Simulation summary

With a learned potential, harmonic, at constant volume, on a structure that the potential relaxed and DFT didn't, we obtain for Na₃RhSi (space group P4/nmm, #129) a harmonic phonon heat capacity at 298 K calculated with a machine-learned potential of 116.5 J/(mol K).
With a learned potential, harmonic, at constant volume, on a structure that the potential relaxed and DFT didn't, we obtain for SrCaNi₂P₂ (space group P6₃/mmc, #194) a harmonic phonon heat capacity at 298 K calculated with a machine-learned potential of 138.0 J/(mol K).
Calculations on HfTiMo (space group Imma, #74) with a learned potential, harmonic, at constant volume, on a structure that the potential relaxed and DFT didn't yield a harmonic phonon heat capacity at 298 K calculated with a machine-learned potential of 71.1 J/(mol K).
Calculations on Pt₃AuZn₄ (space group I4/mmm, #139) with PET-MAD, harmonic, at constant volume, on a structure that the potential relaxed and DFT didn't yield a harmonic phonon heat capacity at 298 K calculated with a machine-learned potential of 192.0 J/(mol K).
Calculations on SnIr₂Se₃ (space group Pm, #6) (element: Sn) with a learned potential, harmonic, at constant volume, on a structure that the potential relaxed and DFT didn't yield a harmonic phonon heat capacity at 298 K calculated with a machine-learned potential of 140.4 J/(mol K).
With PET-OMat, harmonic, at constant volume, on a structure that the potential relaxed and DFT didn't, we obtain for MnV₂O₇ (space group C2, #5) a harmonic phonon heat capacity at 298 K calculated with a machine-learned potential of 182 J/(mol K).
Calculations on SrMo₂N₂ (space group R3̄m, #166) (element: Mo) with a learned potential, harmonic, at constant volume, on a structure that the potential relaxed and DFT didn't yield a harmonic phonon heat capacity at 298 K calculated with a machine-learned potential of 103.0 J/(mol K).
Calculations on Zn2P2Se6 (space group R-3) with a learned potential, harmonic, at constant volume, on a structure that the potential relaxed and DFT didn't yield a harmonic phonon heat capacity at 298 K calculated with a machine-learned potential of 228 J/(mol K).
Calculations on PbCoTe2O6 (space group P21) with PET-OMat, harmonic, at constant volume, on a structure that the potential relaxed and DFT didn't yield a harmonic phonon heat capacity at 298 K calculated with a machine-learned potential of 207 J/(mol K).
With a learned potential, harmonic, at constant volume, on a structure that the potential relaxed and DFT didn't, we obtain for NaNbSe₂ (space group P6₃/mmc, #194) (element: Nb) a harmonic phonon heat capacity at 298 K calculated with a machine-learned potential of 92.4 J/(mol K).
With PET-OMat, harmonic, at constant volume, on a structure that the potential relaxed and DFT didn't, we obtain for GdPdAs (space group R3m) a harmonic phonon heat capacity at 298 K calculated with a machine-learned potential of 72.6 J/(mol K).
Calculations on Au₃InSb₂ (space group P6̄2m, #189) with a learned potential, harmonic, at constant volume, on a structure that the potential relaxed and DFT didn't yield a harmonic phonon heat capacity at 298 K calculated with a machine-learned potential of 147.0 J/(mol K).